Within PBEsol, Zr3Ni4Si2 (space group P-62m) is found to have a volume of the conventional unit cell of 130.1 Å³ and a number of atoms in the cell of 9. In5As4P (space group Imm2, No. 44) was studied in HSE06, where its conventional cell volume (20 atoms) equals 558.1 Å³. NaMo2O4 (space group P-1, No. 2) was studied in r2SCAN, where its cell volume V (14 atoms) equals 167.9 Å³. CaAsI (space group P21/m, No. 11) was studied in r2SCAN, where its conventional cell volume (Z = 2) equals 181.4 Å³. Zr2AlN (space group C2/m, No. 12) was studied in r2SCAN+D3(BJ), where its volume of the unit cell (Z = 2) equals 129.6 Å³. Within vdW-DF, Mg2Zn2Se3Te (space group C2, No. 5) is found to have a unit cell volume of 456.0 Å³ and a number of formula units Z of 2. Sc2Au4Cd3 (space group P-3m1, No. 164) was studied in HSEsol, where its unit cell volume equals 167.9 Å³ and its number of atoms in the cell equals 9. Mg6RhAg2 (space group P-3m1, No. 164) was studied in r2SCAN, where its cell volume equals 164.8 Å³ and its number of atoms in the cell equals 9.